When AlVO3 (R-3) (start: HSE06) is calculated with G0W0@HSE06, the HSE06+G0W0 band gap is 2.87 eV, the minimum direct quasiparticle gap within a single spin channel (G_0W_0, HSE06 starting point) is 3.04 eV, the exchange splitting of the conduction band minimum from G0W0 on top of HSE06 is 0.00 eV and the energy separation between spin-up and spin-down valence band maxima from one-shot GW on HSE06 is 0.00 eV.